DFT results

We ran r2SCAN+rVV10 on P4/mmm MnAl(001) on P63/mmc GaSe(0001) (remark: this method failed a lab check: work of separation) and found that its W_sep is 0.826 J/m².

We ran r2SCAN+rVV10 on a film of Ti2AlC(0001) on CuAl2(110) and found that its W_sep is 3.67 J/m², its shortest distance across the interface is 2.62 Å and its contact potential difference (CPD) is 0.185 eV.

We ran r2SCAN+rVV10 on a film of PdAs2(100) on AlWO4(20-1) (remark: this method failed a lab check: work of separation) and found that its W_sep is 0.776 J/m².

When R-3 MgTiO3(10-14) on R-3c NdAlO3(11-20) is calculated with r2SCAN+rVV10, the W_sep is 1.83 J/m², the shortest distance across the interface is 1.84 Å and the interfacial dipole energy is -0.41 eV.